formula, space group, functional, result
Ti2TaPd9, P4/mmm, DFT-r2SCAN, DOS(EF) (with SOC) 0.67 per eV per atom
Ag2HgRhF8 (silver mercury rhodium fluoride), "P2/m, no. 10", DFT-r2SCAN, DOS(EF) (with SOC) 0.38 per eV per atom
Y2MgPt4Al3, P-4m2, DFT-r2SCAN, DOS(EF) (with SOC) 0.46 per eV per atom; cohesive energy including spin-orbit coupling 5.24 eV/atom
intermetallic Sc2AuAl2, "P4/mbm, no. 127", DFT-r2SCAN, DOS(EF) (with SOC) 0.64 per eV per atom
intermetallic HfTiIr4Zn2, "P4/mmm, no. 123", DFT-r2SCAN, DOS(EF) (with SOC) 0.09 per eV per atom; cohesive energy including spin-orbit coupling 5.68 eV/atom
URuH5 (uranium ruthenium hydride), "Immm, no. 71", DFT-r2SCAN, DOS(EF) (with SOC) 0.38 per eV per atom
intermetallic Sc4MgAu5, "P4/mmm, no. 123", DFT-r2SCAN, DOS(EF) (with SOC) 0.53 per eV per atom
TiW4Si10 (titanium tungsten silicide), "I4/mmm, no. 139", DFT-r2SCAN, DOS(EF) (with SOC) 0.17 per eV per atom; cohesive energy including spin-orbit coupling 5.75 eV/atom
intermetallic Sc4Sn, "Imma, no. 74", DFT-r2SCAN, DOS(EF) (with SOC) 0.77 per eV per atom
HfTiAs, I4/mmm, DFT-r2SCAN, DOS(EF) (with SOC) 0.44 per eV per atom
Sr4Tl2N, I41/amd, DFT-r2SCAN, DOS(EF) (with SOC) 0.46 per eV per atom
intermetallic PtCu2AuZn4, "Pmm2, no. 25", DFT-r2SCAN, DOS(EF) (with SOC) 0.27 per eV per atom
intermetallic Sr6Ir2In, "Immm, no. 71", DFT-r2SCAN, DOS(EF) (with SOC) 0.51 per eV per atom
Sr2Au4Zn3Al, P-4m2, DFT-r2SCAN, DOS(EF) (with SOC) 0.42 per eV per atom
Np2AuSb4 (neptunium gold antimonide), "P-4m2, no. 115", r2SCAN+rVV10, DOS(EF) (with SOC) 0.61 per eV per atom
intermetallic La6Rh2Ir, "P2_1/c, no. 14", DFT-r2SCAN, DOS(EF) (with SOC) 1.03 per eV per atom; cohesive energy including spin-orbit coupling 5.04 eV/atom